First-principles data

With r²SCAN with HSE06 band edges, we obtain for F on S's site in rock-salt MgS (space group Fm-3m) (in the growth that favours it most) a formation energy E_f of the defect with charge +1 for a Fermi level at the top of the valence band of -1.61 eV.

With r²SCAN with HSE06 band edges, we obtain for the Luᵢ defect in Ba₃Lu₄O₉ (space group R3) (growth conditions giving the lowest defect formation energy) a formation energy E_f of the defect with charge +3 for a Fermi level at the top of the valence band of -6.66 eV.

Calculations on the Cd_Zn defect in Cd₂ZnSe₂S (space group Cmc2₁) (growth conditions giving the lowest defect formation energy) with r²SCAN+rVV10 with HSE06 band edges yield a formation energy E_f of the defect with charge 0 for a Fermi level at the top of the valence band of 0.01 eV.

Calculations on Bi vacancy in Ba2Bi2O7 (space group Imma) (site 4d at 0.25 0.25 0.75, in equilibrium with the phases into which the crystal would decompose) with r²SCAN with HSE06 band edges (remark: further charges may be stable) yield a formation energy E_f of the defect with charge +3 for a Fermi level at the top of the valence band of -0.12 eV, a formation energy E_f of the defect with charge +2 for a Fermi level at the top of the valence band of 1.21 eV and a formation energy E_f of the defect with charge +1 for a Fermi level at the top of the valence band of 2.63 eV.

With r²SCAN+rVV10 with HSE06 band edges, we obtain for I on Te's site in rock-salt SrTe (space group Fm-3m) (in the growth that favours it most) a formation energy E_f of the defect with charge +1 for a Fermi level at the top of the valence band of -2.41 eV and a formation energy E_f of the defect with charge 0 for a Fermi level at the top of the valence band of -0.01 eV.

With r²SCAN+rVV10 with HSE06 band edges, we obtain for the F_S defect in BaLaAuSeS₂ (space group Cmcm) (growth conditions giving the lowest defect formation energy) (remark: further charges may be stable) a formation energy E_f of the defect with charge +1 for a Fermi level at the top of the valence band of 0.83 eV and a formation energy E_f of the defect with charge -1 for a Fermi level at the top of the valence band of 3.75 eV.

Calculations on the F_Te defect in Mg₃TeSe₂ (space group Cc) (growth conditions giving the lowest defect formation energy) with r²SCAN+rVV10 with HSE06 band edges yield a formation energy E_f of the defect with charge +1 for a Fermi level at the top of the valence band of -0.27 eV, a formation energy E_f of the defect with charge 0 for a Fermi level at the top of the valence band of 2.17 eV and a formation energy E_f of the defect with charge -1 for a Fermi level at the top of the valence band of 4.86 eV.

With r²SCAN with HSE06 band edges, we obtain for Sn vacancy in Mg2SnGeP4 (space group I-4) (in the growth that favours it most) (remark: further charges may be stable) a formation energy E_f of the defect with charge +2 for a Fermi level at the top of the valence band of 0.96 eV, a formation energy E_f of the defect with charge +1 for a Fermi level at the top of the valence band of 1.62 eV, a formation energy E_f of the defect with charge 0 for a Fermi level at the top of the valence band of 2.38 eV, a formation energy E_f of the defect with charge -1 for a Fermi level at the top of the valence band of 4.43 eV, a formation energy E_f of the defect with charge -2 for a Fermi level at the top of the valence band of 6.25 eV and a formation energy E_f of the defect with charge -4 for a Fermi level at the top of the valence band of 10.99 eV.